Computed values

Ga2Si2O7 (P21/c) by r²SCAN → cell volume per atom 10.9 Å³/atom
Ba8Sr7Bi8In8IrO48 (P1) by GGA-PBEsol → cell volume per atom 14.9 Å³/atom
CdHg5Te6 (P31m) by HSE → cell volume per atom 35.3 Å³/atom
Mg2TiNbIr2Zn2 (P-4m2, tetragonal) by r2SCAN+SOC → cell volume per atom 15.4 Å³/atom